Calculated properties

Formula, Symmetry, Theory, Remark, Net magnetic moment [μB/formula unit]
MgNdFrPo₃, Cmcm, r2SCAN+rVV10, 4f moments left out, 0.00
CoW, P6₃/mmc, r²SCAN, the magnetic order is undecided, 0.00
MnBr2, C2/m, TPSSh, -, 0.00
MoBe4C3, P63/mmc, r²SCAN, -, 0.00
MgAs₄, P2₁/c, r2SCAN+rVV10, -, 0.00
Cr₂PBr₂I, Pmm2, rev-vdW-DF2, another spin order may be lower, 6.0
LiTiTe2, P-3m1, LDA, -, 0.00
L12 NiPt₃, Pm-3m, GGA-PBEsol, doubtful; other calculations of this phase find no net moment, 1.27
GeO₂ (germania), P4₂/nmc, r2SCAN+rVV10, -, 0.00
YRbCs₂Br₆, Fm-3m, r²SCAN, -, 0.00
Mn₂OBr₂, I4/mmm, r2SCAN+U, -, 0.00
Ga₄Gd, Imma, r²SCAN, -, 0.00
Pt₅CaSi₂, I4/mmm, r²SCAN, -, 0.00
Pt₆FeMn, P4/mmm, GGA-PBE, -, 8.84
Li3V2O2(PO4)2, P-1, r2SCAN+U, -, 3.00
RuSn₂SrBa₃O₁₀, Cmmm, r²SCAN, the magnetic order is undecided, 2.10